| Formula | Space group | Functional | Result |
|---|---|---|---|
| trigonal NaAlVF<sub>6</sub> | P-31c, trigonal | r2SCAN+U | occupation n_3p per Al atom 0.5; band center ε_3p − E<sub>VBM</sub> of occupied Al states -7.64 eV; occupation n_3d per V atom 3.4; band center ε_3d − E<sub>VBM</sub> of occupied V states -0.64 eV; occupation n_2p per F atom 5.7; band center ε_2p − E<sub>VBM</sub> of occupied F states -6.32 eV |
| Rb6UMo4O18 | C2/c | r²SCAN | occupation n_4p per Rb atom 6.0; band center ε_4p − E<sub>VBM</sub> of occupied Rb states -8.16 eV; occupation n_6d per U atom 1.7; band center ε_6d − E<sub>VBM</sub> of occupied U states -3.06 eV; occupation n_5f per U atom 2.6; band center ε_5f − E<sub>VBM</sub> of occupied U states -1.54 eV |
| Ba2MgAu3Bi4 | P-4m2 | r2SCAN+rVV10 | occupation n_5p per Ba atom 6.0; Ba 5p-band center vs. E<sub>F</sub> (occupied states) -14.41 eV; occupation n_5d per Au atom 9.8; Au 5d-band center vs. E<sub>F</sub> (occupied states) -4.82 eV; occupation n_6s per Bi atom 1.9; Bi 6s-band center vs. E<sub>F</sub> (occupied states) -11.31 eV |
| monoclinic Ba<sub>2</sub>LaPaO<sub>6</sub> | P2<sub>1</sub>/c, monoclinic | r²SCAN | occupation n_5p per Ba atom 5.9; band center ε_5p − E<sub>VBM</sub> of occupied Ba states -10.86 eV; occupation n_5d per La atom 1.3; band center ε_5d − E<sub>VBM</sub> of occupied La states -2.09 eV; occupation n_4f per La atom 0.3; band center ε_4f − E<sub>VBM</sub> of occupied La states -1.13 eV |
| monoclinic Cu<sub>2</sub>MnSnTe<sub>2</sub>S<sub>2</sub> | C2, monoclinic | r²SCAN | occupation n_3d per Cu atom 9.8; band center ε_3d − E<sub>VBM</sub> of occupied Cu states -2.03 eV; occupation n_3d per Mn atom 5.3; band center ε_3d − E<sub>VBM</sub> of occupied Mn states -3.41 eV; occupation n_5s per Sn atom 1.4; band center ε_5s − E<sub>VBM</sub> of occupied Sn states -8.40 eV |
| orthorhombic Ba<sub>4</sub>Sn<sub>3</sub>O<sub>10</sub> | Cmce, orthorhombic | r²SCAN | occupation n_5p per Ba atom 5.9; band center ε_5p − E<sub>VBM</sub> of occupied Ba states -10.59 eV; occupation n_5s per Sn atom 0.7; band center ε_5s − E<sub>VBM</sub> of occupied Sn states -5.83 eV; occupation n_5p per Sn atom 0.9; band center ε_5p − E<sub>VBM</sub> of occupied Sn states -3.15 eV |
| tetragonal Ca<sub>2</sub>Rh<sub>3</sub>PtAs<sub>4</sub> | P-4m2, tetragonal | r²SCAN | occupation n_4p per As atom 3.7; As 4p-band center vs. E<sub>F</sub> (occupied states) -4.33 eV |
| orthorhombic Ba<sub>4</sub>OSe<sub>2</sub>S | Imma, orthorhombic | r2SCAN+rVV10 | occupation n_3p per S atom 5.4; band center ε_3p − E<sub>VBM</sub> of occupied S states -1.40 eV |
| cubic PtIn<sub>6</sub>Ga<sub>2</sub>O<sub>8</sub> | Fm-3m, cubic | r²SCAN | occupation n_4s per Ga atom 0.5; band center ε_4s − E<sub>VBM</sub> of occupied Ga states -6.72 eV; occupation n_4p per Ga atom 0.8; band center ε_4p − E<sub>VBM</sub> of occupied Ga states -4.59 eV; occupation n_2p per O atom 4.9; band center ε_2p − E<sub>VBM</sub> of occupied O states -3.72 eV |
| YCuO3 | Pnma | r²SCAN | occupation n_4d per Y atom 1.1; band center ε_4d − E<sub>VBM</sub> of occupied Y states -2.93 eV; occupation n_3d per Cu atom 9.0; band center ε_3d − E<sub>VBM</sub> of occupied Cu states -2.97 eV; occupation n_2p per O atom 4.9; band center ε_2p − E<sub>VBM</sub> of occupied O states -2.48 eV |
| orthorhombic Sr<sub>3</sub>Cu<sub>4</sub>Sn<sub>4</sub> | Immm, orthorhombic | r²SCAN | occupation n_3d per Cu atom 9.8; Cu 3d-band center vs. E<sub>F</sub> (occupied states) -2.97 eV; occupation n_5s per Sn atom 1.6; Sn 5s-band center vs. E<sub>F</sub> (occupied states) -7.37 eV; occupation n_5p per Sn atom 3.6; Sn 5p-band center vs. E<sub>F</sub> (occupied states) -2.16 eV |
| triclinic CrTi(PO<sub>4</sub>)<sub>3</sub> | P1, triclinic | r2SCAN+U | occupation n_3d per Cr atom 3.9; band center ε_3d − E<sub>VBM</sub> of occupied Cr states -3.93 eV; occupation n_3d per Ti atom 1.9; band center ε_3d − E<sub>VBM</sub> of occupied Ti states -4.09 eV; occupation n_3p per P atom 1.0; band center ε_3p − E<sub>VBM</sub> of occupied P states -5.28 eV |